We ran DFT (r2SCAN) on CsTl(SO4)2 [P-3] (remark: without LO-TO splitting) and found that its ω_max(Γ) is 1252 cm⁻¹.
We ran DFT (r2SCAN) on B2 DyZn and found that its ε1 at 633 nm is 2.8 and its imaginary dielectric function ε2(633 nm) is 20.